Computed values

Q: What does DFT (r2SCAN) give for tetragonal Pt9CoNb2 (space group P4/mmm, tetragonal)?
A: The N(EF) is 0.35 per eV per atom.

Q: What does DFT (r2SCAN) give for rhombohedral Pb4Ti6Zr (space group R-3m, rhombohedral)?
A: The N(EF) is 0.56 per eV per atom.

Task: estimate the r²SCAN+rVV10 result for monoclinic Y4AsTe2S (space group P2/m, monoclinic).
Answer: N(EF) 0.36 per eV per atom

Q: What does DFT (r2SCAN) give for trigonal Pd2ScLaSi2 (space group P-3m1, trigonal)?
A: The N(EF) is 0.37 per eV per atom.

Task: estimate the DFT (r2SCAN) result for monoclinic AuIr2Ba8 (space group C2/m, monoclinic).
Answer: N(EF) 0.66 per eV per atom

Task: estimate the DFT (r2SCAN) result for SrLa3V4O16 (space group P-4m2).
Answer: N(EF) 0.39 per eV per atom

Task: estimate the DFT (r2SCAN) result for CrMn2GeN (space group P-4m2).
Answer: N(EF) 0.32 per eV per atom

Task: estimate the DFT (r2SCAN) result for tetragonal Fe2MoTa3 (space group P4/mmm, tetragonal).
Answer: N(EF) 0.66 per eV per atom

Task: estimate the r²SCAN+rVV10 result for monoclinic Np2MnRb3Te6 (space group C2/m, monoclinic).
Answer: N(EF) 0.23 per eV per atom

Task: estimate the DFT (r2SCAN) result for tetragonal ZnCu12Ge3 (space group P4/mmm, tetragonal).
Answer: N(EF) 0.30 per eV per atom

Task: estimate the r²SCAN+rVV10 result for triclinic TeSeF (space group P-1, triclinic).
Answer: N(EF) 0.039 per eV per atom

Task: estimate the DFT (r2SCAN) result for EuSnTeO6 (space group P312).
Answer: N(EF) 0.34 per eV per atom

Q: What does DFT (r2SCAN) give for monoclinic Bi2AgPd8 (space group C2/m, monoclinic)?
A: The N(EF) is 0.39 per eV per atom.

Task: estimate the DFT (r2SCAN) result for orthorhombic CuLaCaGe3 (space group Fmmm, orthorhombic).
Answer: N(EF) 0.39 per eV per atom

Q: What does DFT (r2SCAN) give for monoclinic AuAg3Sr3 (space group C2/m, monoclinic)?
A: The N(EF) is 0.53 per eV per atom.

Q: What does DFT (r2SCAN) give for tetragonal Ga3CuCa2Ge4 (space group P-4m2, tetragonal)?
A: The N(EF) is 0.22 per eV per atom.